First-principles data

According to phonons at Γ and the response to a field (r²SCAN+rVV10), cubic AlP has a zero-frequency dielectric constant ε(0) given to AMSET of 9.5 and an effective PO phonon energy ħω_PO of 62 meV.

According to phonons at Γ and the response to a field (r²SCAN), Cu2HgSiTeS3 [Cm, monoclinic] has a zero-frequency dielectric constant ε(0) given to AMSET of 15.6 and an effective PO phonon energy ħω_PO of 15 meV.

According to phonons at Γ and the response to a field (r²SCAN+rVV10), In2AsP [P-4m2, tetragonal] has a zero-frequency dielectric constant ε(0) given to AMSET of 13.9 and an effective PO phonon energy ħω_PO of 35 meV.

At the phonons at Γ and the response to a field (r²SCAN+rVV10) level, SbAsTe3 [C2/m] shows a zero-frequency dielectric constant ε(0) given to AMSET of 98.1 and an effective PO phonon energy ħω_PO of 15 meV.

According to phonons at Γ and the response to a field (r²SCAN+rVV10), Cu2MgSnTe4 [I-42m, tetragonal] (temperature: 600, carriers: electrons, doping: 19) has a zero-frequency dielectric constant ε(0) given to AMSET of 13.6 and an effective PO phonon energy ħω_PO of 24 meV.

At the phonons at Γ and the response to a field (r²SCAN+rVV10) level, LiGe2SbTe4 [R3m, rhombohedral] (temperature: 600, bands: hse06, carriers: holes, doping: 19) shows a zero-frequency dielectric constant ε(0) given to AMSET of 214.3 and an effective PO phonon energy ħω_PO of 22 meV.

At the phonons at Γ and the response to a field (r²SCAN) level, uklonskovite (NaMg(SO4)F·2H2O) shows a zero-frequency dielectric constant ε(0) given to AMSET of 5.9 and an effective PO phonon energy ħω_PO of 52 meV.